{"formula": "Sc₄Zn₃Ge", "sg": "R3̄m", "xc": "DFT-r2SCAN", "average volume per atom [A^3/atom]": 18}
{"formula": "Mo₃S₄Te₂", "sg": "P3m1", "xc": "vdW-DF3-opt2", "E_form [eV per atom]": -0.7}
{"formula": "Sr₄LaSe₅", "sg": "I4/mmm", "xc": "r²SCAN+rVV10", "ε_2 at 3 eV excluding the intraband (Drude) term": 0.17, "ε_2 at 5 eV excluding the intraband (Drude) term": 6.2}
{"formula": "Ba₃EuI₈", "sg": "I4/mmm", "xc": "r²SCAN+rVV10", "electron effective mass in the ab plane [m₀]": 0.54, "effective electron mass in the c direction [m₀]": 0.57}
{"formula": "NiIr₂Se₄", "sg": "C2/m", "xc": "DFT-r2SCAN", "D_calc [g/cm³]": 9.49, "energy relative to the most stable decomposition products [meV/atom]": 95, "atomization energy per atom [eV per atom]": 4.42, "DOS at the Fermi level [per eV per atom]": 0.09}
{"formula": "Ba₂VN₃", "sg": "Cmce", "case": "substitutional lanthanum impurity at the barium site (La_Ba), Wyck. 8f, x/a = 0, y/b = 0.14, z/c = 0.58", "xc": "r²SCAN with HSE06 band edges", "remark": "further charges may be stable", "donor level (+1/0) above E_v [eV]": 2.38, "donor level (+1/0) below E_c [eV]": 0.02}
{"formula": "Zr2TiCo3Cu6", "sg": "Fmmm", "xc": "BEEF-vdW", "average volume per atom [A^3/atom]": 14}
{"formula": "Pd₅Pt₂Zn", "sg": "Pbam", "xc": "DFT-r2SCAN", "optical absorption per unit volume of a small spherical particle in water between 400 and 700 nm [μm²/μm³]": 15, "optical absorption per unit volume of a small spherical particle in water between 700 and 1350 nm [μm²/μm³]": 3.0}
{"formula": "TaPd4Pt4", "sg": "I4/mmm", "xc": "DFT-r2SCAN", "g(E_F) [per eV per atom]": 0.93}
{"formula": "BaCaCu₂Zn₂", "sg": "P3̄m1", "xc": "DFT-r2SCAN", "d_NN(Cu–Zn) [Å]": 2.55, "d_NN(Ca–Cu) [Å]": 3.05, "d_NN(Ba–Zn) [Å]": 3.52}
{"formula": "Fe₅Rh₃", "sg": "Cmmm", "xc": "DFT-r2SCAN", "occupation n_3d per Fe atom": 6.5, "iron 3d band centre (filled states only, Fermi level at zero) [eV]": -3.44, "occupation n_4d per Rh atom": 8.4, "rhodium 4d band centre (filled states only, Fermi level at zero) [eV]": -3.33}
{"formula": "Zn₂SnO₄(101) [spinel (111)]/SiC(111)B (F4̄3m) heterostructure, lattice match 3", "xc": "r²SCAN+rVV10 with HSE06 band edges", "valence band offset ΔE_v (positive if lower in the substrate) [eV]": -2.26, "conduction band offset ΔE_c (positive if lower in the substrate) [eV]": -1.67}
{"formula": "CuSnSbTe₃", "sg": "P2₁/m", "xc": "r²SCAN+rVV10", "EFG V_zz (Cu) [×10²¹ V/m²]": 5.27, "Cu-site field-gradient asymmetry parameter": 0.47, "modulus of the copper nuclear quadrupole coupling e²Qq/h [MHz]": 28.1, "maximum copper nuclear quadrupole resonance (NQR) frequency [MHz]": 14.5, "EFG V_zz (Sn) [×10²¹ V/m²]": -2.25, "Sn-site field-gradient asymmetry parameter": 0.86}
{"formula": "Hf₃Au₂In₃", "sg": "P6̄2m", "xc": "DFT-r2SCAN", "modulus of rigidity [GPa]": 50.0, "modulus of elasticity [GPa]": 132, "Poisson's coefficient ν": 0.32, "D_calc [g/cm³]": 12.7, "bulk modulus [GPa]": 121, "universal anisotropy index A^U": 0.55}
{"formula": "SrY₂F₈", "sg": "C2/m", "xc": "HSE06+BSE", "E_B of the lowest-lying direct exciton [eV]": 1.690, "E_opt (first bright exciton) [eV]": 7.795, "index of refraction n at a wavelength of 589 nm accounting for electron-hole attraction": 1.634}
{"formula": "Hf2Co7", "sg": "Fmmm", "xc": "DFT-r2SCAN", "DOS at the Fermi level (SOC included) [per eV per atom]": 0.92, "cohesive energy including spin-orbit coupling [eV per atom]": 5.14}
{"formula": "Cd(SeH)Br", "sg": "C2/m", "xc": "r²SCAN+rVV10", "electron effective mass m_n* (density of states) [m₀]": 0.32, "effective density of states for electrons at T = 300 K [cm^-3]": 4.4e+18, "spacing of the two lowest CBs [eV]": 0.75, "hole effective mass [m₀]": 0.80, "valence-band density-of-states effective mass [m₀]": 1.2, "effective density of states in the valence band at 300 K [cm^-3]": 3.4e+19}
{"formula": "Ba5SnTe6", "sg": "C2/m", "case": "F on Te's site, site 8j at 0.24 0.34 0.74", "xc": "r²SCAN+rVV10 with HSE06 band edges", "PL FWHM (300 K, hole capture, initial charge 0) [eV]": 0.50}
{"formula": "Ca₂(BO₃)Cl", "sg": "P2₁/c", "xc": "DFT-r2SCAN", "electron effective mass m_n* (density of states) [m₀]": 0.51, "effective density of states for electrons at T = 300 K [cm^-3]": 9e+18, "spacing of the two lowest CBs [eV]": 0.33, "hole effective mass [m₀]": 5.6, "valence-band density-of-states effective mass [m₀]": 6.0, "effective density of states in the valence band at 300 K [cm^-3]": 3.7e+20}
{"formula": "LaCoSeO₆", "sg": "P312", "xc": "r²SCAN+U", "EFG V_zz (La) [×10²¹ V/m²]": -20.2, "La-site field-gradient asymmetry parameter": 0.00, "modulus of the lanthanum nuclear quadrupole coupling e²Qq/h [MHz]": 100, "maximum lanthanum nuclear quadrupole resonance (NQR) frequency [MHz]": 21.5, "EFG V_zz (Co) [×10²¹ V/m²]": 0.71, "Co-site field-gradient asymmetry parameter": 0.00}
{"formula": "Au2AgGe", "sg": "Fm-3m", "xc": "DFT-r2SCAN", "occupation n_5d per Au atom": 9.7, "gold 5d band centre (filled states only, Fermi level at zero) [eV]": -4.66, "occupation n_4d per Ag atom": 9.8, "silver 4d band centre (filled states only, Fermi level at zero) [eV]": -4.82, "occupation n_4s per Ge atom": 1.8, "germanium 4s band centre (filled states only, Fermi level at zero) [eV]": -8.00}
{"formula": "Ti₅MnSb₂", "sg": "I4/mcm", "xc": "DFT-r2SCAN", "occupation n_3d per Ti atom": 3.0, "titanium 3d band centre (filled states only, Fermi level at zero) [eV]": -1.56, "occupation n_3d per Mn atom": 5.7, "manganese 3d band centre (filled states only, Fermi level at zero) [eV]": -2.40, "occupation n_5s per Sb atom": 1.5, "antimony 5s band centre (filled states only, Fermi level at zero) [eV]": -10.48}
{"formula": "La₂SF₄", "sg": "P4₂/mnm", "xc": "DFT-r2SCAN", "position of the strongest infrared absorption band [cm⁻¹]": 197, "IR intensity of the most intense mode [km/mol]": 707, "infrared intensity sum [km/mol]": 2737, "frequency of the highest polar LO mode [cm⁻¹]": 403}
{"formula": "Na₂MgSi₅O₁₂ clinopyroxene", "xc": "DFT-HSE06", "calculated SOC-corrected band gap [eV]": 7.01}
{"formula": "LaAlSi", "sg": "I4̄m2", "xc": "DFT-r2SCAN", "La 5d contribution to N(E_F) in states per eV per La atom": 0.28, "La 4f contribution to N(E_F) in states per eV per La atom": 0.040, "Al 3p contribution to N(E_F) in states per eV per Al atom": 0.083, "Si 3p contribution to N(E_F) in states per eV per Si atom": 0.079}
{"formula": "ZrB₂(112̄0) grown on ferroelectric orthorhombic HfO₂(100)", "xc": "r²SCAN+rVV10", "shortest distance across the interface [Å]": 2.03, "dipole-induced potential shift at the interface [eV]": -0.84}
{"formula": "Sr₂PtAl₃", "sg": "P6₃/mmc", "xc": "DFT-r2SCAN", "CIE 1976 lightness": 76, "CIELAB a* (+ red, − green)": -1, "b*": -2, "C*_ab": 2}
{"formula": "Li₃CeBi₂S₆", "sg": "C2/m", "xc": "DFT-HSE06", "calculated electronic band gap [eV]": 2.7}
{"formula": "Ni₂ZrSb", "sg": "P6₃/mmc", "xc": "DFT-r2SCAN", "calculated electronic band gap [eV]": 0.0}
{"formula": "Al0.5625Ga0.4375As0.1875P0.8125/Al0.3125Ga0.6875As0.25P0.75 on GaP(001)", "xc": "HSE06 + spin-orbit coupling", "conduction band offset ΔE_c (positive if lower in the first layer) [eV]": 0.142, "valence band offset ΔE_v (positive if lower in the second layer) [eV]": -0.194, "calculated bandgap of the first layer [eV]": 2.044, "calculated bandgap of the second layer [eV]": 1.993}
{"formula": "HfTaNiP", "sg": "P2₁/m", "xc": "DFT-r2SCAN", "bulk modulus B [GPa]": 209}
{"formula": "CaFe₃(CO₃)₄", "sg": "R3", "xc": "r²SCAN+U and HSE06", "static k value": 10}